Simulation summary

DFT-r2SCAN gives SnPt3Ge2 (space group P6/mmm) a unit cell volume of 113.3 Å³ and a number of atoms in the cell of 6. SevenNet-l3i5 (machine-learned potential) gives rhombohedral bismuth selenide (space group R-3, #148) a volume of the conventional unit cell (hexagonal axes) of 985.6 Å³, a number of atoms in the cell of 30 and a volume per atom of 32.85 Å³.